With r2SCAN+U, we obtain for orthorhombic VSbO<sub>3</sub> [Pnma] a total spin moment per formula unit of 2.0 μB.
Calculations on trigonal Ti<sub>6</sub>Hg<sub>2</sub>O<sub>3</sub> [P-3m1] with r2SCAN (remark: the magnetic order is undecided) yield a total spin moment per formula unit of 0.00 μB.
With r2SCAN+rVV10, we obtain for orthorhombic Bi<sub>2</sub>RuO<sub>5</sub> [Pnma] a total spin moment per formula unit of 0.00 μB.
Calculations on tetragonal La<sub>2</sub>Pt<sub>4</sub>AlSi<sub>3</sub> [P-4m2] with r2SCAN yield a total spin moment per formula unit of 0.00 μB.